| formula | symmetry | functional | remark | magnetic moment per formula unit [μB] |
|---|---|---|---|---|
| Ca3Y5Cu2Zn2 | P4/mmm | r2SCAN | the magnetic order is undecided | 0.00 |
| Ni10HgAu | C2/m | HSE12s | doubtful: the cells may be in different spin or electronic states, so their differences needn't come from the stated change; another spin order may be lower | 9.74 |